Calculations on Y2MgSnN (P4/mmm) with DFT-r2SCAN yield a real part of the dielectric constant at a wavelength of 633 nm of 10 and a dielectric loss factor ε″ at 633 nm wavelength of 9.9.